First-principles data

Crystal	Space group	Case	Theory	Result
Mg3Nb2O8	C2/m	-	HSE06+BSE	binding energy of the lowest direct exciton 1.688 eV; energy of the lowest bright exciton 4.698 eV; onset of strong absorption (10 per μm) 5.256 eV; reflectance at 589 nm 10.71 %; refractive index at 589 nm 1.973
ordered MoSSe0.5Te0.5	-	atomically thin sheet, ε_biax = +1.6% in plane	G0W0+BSE	binding energy of the lowest direct exciton 0.468 eV; energy of the lowest bright exciton 1.713 eV